DFT results

crystal, space group, method, result
trigonal AlGeHSr, "P3m1, #156", DFT-HSE06, calculated least direct gap 1.80 eV; density 4.03 g/cm³; energy above competing phases -61 meV/atom
LaAc3Fe4O12, C2/m, r²SCAN+U, density 8.16 g/cm³; energy above competing phases 2 meV/atom